Calculations on Sc₃Te₄ (Cmmm) with r2SCAN+rVV10 yield a d_NN(Sc–Te) of 2.87 angstrom.
With r2SCAN+U, we obtain for V₂HfScO₆ (P1) a density-of-states mass of conduction electrons of 28 m_e, an effective DOS N_c (T = 300 K) of 3.7e+21 per cm³, a separation between the lowest conduction band and the next one of the same spin of 1.00 eV, a hole effective mass m_h* of 12 m_e, a density of states effective mass of holes of 11 m_e and an effective density of states for holes at T = 300 K of 8.9e+20 per cm³.
Calculations on C₂₄H₂₈B₂N₄Ni (P1̄) with r2SCAN+rVV10 yield an average QTAIM atomic volume of N of 11.2 Å3, an average QTAIM atomic volume of H of 6.9 Å3, an average QTAIM atomic volume of Ni of 10.1 Å3, an average QTAIM atomic volume of B of 2.3 Å3 and an average QTAIM atomic volume of C of 11.1 Å3.
With r²SCAN, we obtain for CeTlNaF₆ (P3̄1c) an average partial charge on sodium by Bader partitioning of 0.91 e, an average partial charge on thallium by Bader partitioning of 0.92 e, an average partial charge on cerium by Bader partitioning of 2.62 e and an average partial charge on fluorine by Bader partitioning of -0.74 e.